Simulation summary

formula & space group & theory & result \\
\hline
C21H16OS & #2 & r²SCAN+rVV10 & average net Bader charge per C atom 0.01 e; average net Bader charge per H atom 0.06 e; average net Bader charge per O atom -1.15 e; average net Bader charge per S atom 0.10 e \\
K2PuSi2O6 & R-3m & r2SCAN & energy above hull (E_hull) 93 meV/atom; atomization energy per atom 5.60 eV atom⁻¹; density ρ 4.52 g/cc; formation energy E_f calculated with spin–orbit coupling (SOC) -2.757 eV atom⁻¹ \\
AlCu5 & #10 & MACE-MPA-0 (machine-learned potential) & cell volume per atom 12.4 A^3/atom \\
CaO8P2Si & #147 & r²SCAN shifted to the HSE06 gap & long-wavelength index of refraction 1.66; ion-clamped dielectric constant 2.77; refractive index n (λ = 589 nm) 1.67; long-wavelength birefringence 0.007; Δn(589 nm) 0.007; Abbe number (ν_d) 84 \\